Computed values

At the EAM (force field) level, Ta (Fm3̄m, no. 225) shows a unit cell volume of 73.30 Å³ and a number of atoms in the cell of 4. At the r²SCAN+U level, USr₂NaF₈ (I4/mmm, no. 139) shows a unit cell volume (24 atoms) of 376.6 Å³ and a volume per atom of 15.69 Å³. At the GGA-PBEsol level, SiC (P3m1, no. 156) shows a unit cell volume of 103.4 Å³ and a number of atoms in the cell of 10. According to SevenNet-l3i5 (machine-learned potential), BiAu₃O₆ (Cmmm, no. 65) has a unit cell volume of 289.8 Å³ and a number of formula units Z of 2. According to r²SCAN+U, CoZnCa₃O₆ (Cmcm, no. 63) has a unit cell volume of 533.7 Å³ and a number of atoms in the cell of 44. According to SevenNet-0 (machine-learned potential), Pd₂YLaO₅ (Pm, no. 6) has a unit cell volume of 244.6 Å³ and a number of formula units Z of 2. According to PET-OMAD-S (machine-learned potential), TiSi₆C₇ (R3m, no. 160) has a unit cell volume (hexagonal axes, 42 atoms) of 449.9 Å³. According to GGA-PBEsol, AlIn₃NAs₃ (Cm, no. 8) has a unit cell volume (Z = 2) of 368.5 Å³.